First-principles data

compound  space group  method  result
rhombohedral Na₂LiWO₃H₃  R3  DFT-r2SCAN  unit cell volume (hexagonal axes, 30 atoms) 365.8 Å³
RbCuGaF6  P312  SevenNet-l3i5 (machine-learned potential)  unit cell volume (9 atoms) 151.7 Å³
trigonal Sn₃TeSe₂  P3̄m1  rev-vdW-DF2  unit cell volume (6 atoms) 173.4 Å³
orthorhombic LaTiGe₂  Cmcm  PET-OMat-S (machine-learned potential)  unit cell volume 350.6 Å³; number of formula units Z 4
rhombohedral SnSb₂Te₄  R3̄m  rVV10  unit cell volume (hexagonal axes, 21 atoms) 715.1 Å³
Pb3O4  P42/mbc  DFT-HSE06  unit cell volume 528.6 Å³; number of formula units Z 4; volume per atom 18.88 Å³
Mn3Co3Ni2N2  P-4m2  DFT-PBEsol  unit cell volume (Z = 1) 100.4 Å³
tetragonal SiSe₂  I4̄2d  DFT-r2SCAN  unit cell volume (Z = 4) 317.5 Å³; volume per atom 26.46 Å³
rhombohedral ordered Mg₁.₅Zn₁.₅N₂  R32  DFT-HSE06  unit cell volume (hexagonal axes) 344.4 Å³; number of atoms in the cell 30
Zr3TiN4  R-3m  DFT-r2SCAN  unit cell volume (hexagonal axes) 274.3 Å³; number of formula units Z 3; volume per atom 11.43 Å³
tetragonal Ru₂Ni  P4/nmm  optB86b-vdW  unit cell volume 76.07 Å³; number of formula units Z 2; volume per atom 12.68 Å³
tetragonal NaLiZn₄In₂Te₈  P4̄2m  DFT-HSE06  unit cell volume 513.1 Å³; number of formula units Z 1